crystal	space group	case	method	result
MgNiO6Ti2	R3, No. 146	T = 600 K	r2SCAN+U	third- to second-order force ratio F3/F2 in percent at classical thermal displacements 20; percent of heat-carrying phonon scattering due to four-phonon processes 8; Wigner coherence term as a percentage of total κL 16
AlIn2N3	Cmc21, No. 36	T = 600 K	r2SCAN meta-GGA	third- to second-order force ratio F3/F2 in percent at classical thermal displacements 22; percent of heat-carrying phonon scattering due to four-phonon processes 8; Wigner coherence term as a percentage of total κL 1
monoclinic Ga2S3	Cc	at 600 K	r2SCAN meta-GGA	third- to second-order force ratio F3/F2 in percent at classical thermal displacements 24; percent of heat-carrying phonon scattering due to four-phonon processes 14; Wigner coherence term as a percentage of total κL 4
Fe3O12P3Sr	Imma, No. 74	T = 600 K	r2SCAN+U	third- to second-order force ratio F3/F2 in percent at classical thermal displacements 19; percent of heat-carrying phonon scattering due to four-phonon processes 11; Wigner coherence term as a percentage of total κL 28
F6Mn2Zn	P42/mnm, No. 136	T = 300 K	r2SCAN+U	third- to second-order force ratio F3/F2 in percent at classical thermal displacements 23; percent of heat-carrying phonon scattering due to four-phonon processes 14; Wigner coherence term as a percentage of total κL 13
As2FeInO8	I-4m2, No. 119	T = 600 K	r2SCAN+U	third- to second-order force ratio F3/F2 in percent at classical thermal displacements 20; percent of heat-carrying phonon scattering due to four-phonon processes 18; Wigner coherence term as a percentage of total κL 38
AsO5ScSr	C2/c, No. 15	T = 300 K	r2SCAN meta-GGA	third- to second-order force ratio F3/F2 in percent at classical thermal displacements 16; percent of heat-carrying phonon scattering due to four-phonon processes 14; Wigner coherence term as a percentage of total κL 16
Na2PdS2	Cmc21, No. 36	T = 300 K	r2SCAN meta-GGA	third- to second-order force ratio F3/F2 in percent at classical thermal displacements 22; percent of heat-carrying phonon scattering due to four-phonon processes 16; Wigner coherence term as a percentage of total κL 8
orthorhombic arsenic anhydride	-	T = 300 K	r2SCAN meta-GGA	third- to second-order force ratio F3/F2 in percent at classical thermal displacements 13; percent of heat-carrying phonon scattering due to four-phonon processes 19; Wigner coherence term as a percentage of total κL 9
O6RuTe2	P21/c, No. 14	T = 300 K	r2SCAN meta-GGA	third- to second-order force ratio F3/F2 in percent at classical thermal displacements 15; percent of heat-carrying phonon scattering due to four-phonon processes 16; Wigner coherence term as a percentage of total κL 4
B3Ni4	C2/c, No. 15	T = 300 K	r2SCAN meta-GGA	third- to second-order force ratio F3/F2 in percent at classical thermal displacements 17; percent of heat-carrying phonon scattering due to four-phonon processes 6; Wigner coherence term as a percentage of total κL 5
VBr2 (vanadium dibromide)	P-3m1, No. 164	T = 300 K	r2SCAN+U+rVV10	third- to second-order force ratio F3/F2 in percent at classical thermal displacements 20; percent of heat-carrying phonon scattering due to four-phonon processes 14; Wigner coherence term as a percentage of total κL 0.00
B6BrCs3H12S4	P63mc, No. 186	T = 300 K	r2SCAN meta-GGA	third- to second-order force ratio F3/F2 in percent at classical thermal displacements 16
Pr2S5Sn	Pbam, No. 55	T = 300 K	r2SCAN meta-GGA	third- to second-order force ratio F3/F2 in percent at classical thermal displacements 17; percent of heat-carrying phonon scattering due to four-phonon processes 15; Wigner coherence term as a percentage of total κL 10
HgCdTe2	Cm	at 300 K	r2SCAN+rVV10	third- to second-order force ratio F3/F2 in percent at classical thermal displacements 26; percent of heat-carrying phonon scattering due to four-phonon processes 39; Wigner coherence term as a percentage of total κL 14
O6ScTeY	P-31c, No. 163	T = 300 K	r2SCAN meta-GGA	third- to second-order force ratio F3/F2 in percent at classical thermal displacements 13; percent of heat-carrying phonon scattering due to four-phonon processes 3; Wigner coherence term as a percentage of total κL 4